DFT results

Within r²SCAN+rVV10, Y$_{3}$TiBi$_{5}$ [P6$_{3}$/mcm] is found to have a reflectance at 450 nm of 52 %, a reflectance at 550 nm of 53 %, a reflectance at 633 nm of 56 % and a reflectance at 650 nm of 57 %.
Sr$_{2}$NbN$_{3}$ [Cmc2$_{1}$] was studied in r2SCAN, where its rigidity modulus equals 32.0 GPa, its Young's modulus of elasticity equals 85.7 GPa, its lateral contraction ratio ν equals 0.34, its calculated density equals 4.57 g/cm3, its inverse volume compressibility equals 86.1 GPa and its universal anisotropic index equals 0.98.